Simulation summary

With r2SCAN+rVV10, we obtain for TiP₂S₈ in P-4n2, No. 118 (600 K) a single-grain lattice thermal conductivity κ_l (a axis, 100 nm grain) of 0.90 W m⁻¹ K⁻¹, a b-axis lattice thermal conductivity of a single 100 nm grain of 0.90 W m⁻¹ K⁻¹ and a lattice contribution to the thermal conductivity along c within one grain of size 100 nm of 0.46 W m⁻¹ K⁻¹. With r2SCAN+rVV10, we obtain for SrSe₂ in I4/mcm, No. 140 (600 K) a single-grain lattice thermal conductivity κ_l (a axis, 100 nm grain) of 1.5 W m⁻¹ K⁻¹, a b-axis lattice thermal conductivity of a single 100 nm grain of 1.5 W m⁻¹ K⁻¹ and a lattice contribution to the thermal conductivity along c within one grain of size 100 nm of 1.2 W m⁻¹ K⁻¹. With r2SCAN+U, we obtain for lanthanum chromite in R-3c, No. 167 (600 K) a single-grain lattice thermal conductivity κ_l (a axis, 100 nm grain) of 1.8 W m⁻¹ K⁻¹, a b-axis lattice thermal conductivity of a single 100 nm grain of 1.8 W m⁻¹ K⁻¹ and a lattice contribution to the thermal conductivity along c within one grain of size 100 nm of 2.3 W m⁻¹ K⁻¹. With r2SCAN+U, we obtain for Ba3Fe2NbO9 in P-3m1 (at 300 K) (remark: metallic, and in good metals electrons carry most of the heat; the lattice part leaves out scattering by electrons, so may be too high) a single-grain lattice thermal conductivity κ_l (a axis, 100 nm grain) of 3.4 W m⁻¹ K⁻¹, a b-axis lattice thermal conductivity of a single 100 nm grain of 3.4 W m⁻¹ K⁻¹ and a lattice contribution to the thermal conductivity along c within one grain of size 100 nm of 3.3 W m⁻¹ K⁻¹. Calculations on Mn2HfTe4 in C2/m (at 300 K) with r2SCAN+rVV10 yield a single-grain lattice thermal conductivity κ_l (a axis, 100 nm grain) of 0.94 W m⁻¹ K⁻¹, a b-axis lattice thermal conductivity of a single 100 nm grain of 1.7 W m⁻¹ K⁻¹ and a lattice contribution to the thermal conductivity along c within one grain of size 100 nm of 0.85 W m⁻¹ K⁻¹. Calculations on beta′-lithium nickel phosphate (600 K) with r2SCAN+U yield a single-grain lattice thermal conductivity κ_l (a axis, 100 nm grain) of 4.0 W m⁻¹ K⁻¹, a b-axis lattice thermal conductivity of a single 100 nm grain of 3.6 W m⁻¹ K⁻¹ and a lattice contribution to the thermal conductivity along c within one grain of size 100 nm of 4.2 W m⁻¹ K⁻¹. Calculations on ilmenite-type MnSnO3 in R-3 (at 300 K) with r2SCAN+U yield a single-grain lattice thermal conductivity κ_l (a axis, 100 nm grain) of 5.5 W m⁻¹ K⁻¹, a b-axis lattice thermal conductivity of a single 100 nm grain of 5.5 W m⁻¹ K⁻¹ and a lattice contribution to the thermal conductivity along c within one grain of size 100 nm of 4.0 W m⁻¹ K⁻¹. Calculations on KGdPdO₃ in C2/m, No. 12 (300 K) with r2SCAN meta-GGA yield a single-grain lattice thermal conductivity κ_l (a axis, 100 nm grain) of 3.2 W m⁻¹ K⁻¹, a b-axis lattice thermal conductivity of a single 100 nm grain of 3.4 W m⁻¹ K⁻¹ and a lattice contribution to the thermal conductivity along c within one grain of size 100 nm of 1.1 W m⁻¹ K⁻¹.